With LDA, we obtain for Fe3Co3Pb2C2 (Pmmm) (remark: another spin order may be lower) a total spin moment of 0.56 μB per formula unit.